DFT results

GFN1-xTB (tight binding) run on Al2As2InP (space group Imm2, #44), P = 1 GPa finished: mean atomic volume = 23 Å³ per atom
r²SCAN0 run on Al4W (space group Cm, #8) finished: mean atomic volume = 16 Å³ per atom
LDA run on Bi2CdRb2Zn (space group P-6m2, #187) finished: mean atomic volume = 35 Å³ per atom
r2SCAN run on YHf2GaN (space group Cmcm) finished: mean atomic volume = 18 Å³ per atom
r²SCAN+U run on CeCl5Y (space group P21/m, #11) finished: mean atomic volume = 26 Å³ per atom
PET-OMat-S (machine-learned potential) run on As4Ca2HfZr (space group P2/m, #10) finished: mean atomic volume = 23 Å³ per atom
PET-OMat-S (machine-learned potential) run on Pt3CuZn4 (space group Cmcm) finished: mean atomic volume = 14 Å³ per atom
r²SCAN+rVV10 run on Cs2RuCl6 (caesium hexachlororuthenate(IV)) (space group Fm-3m, #225) finished: mean atomic volume = 29 Å³ per atom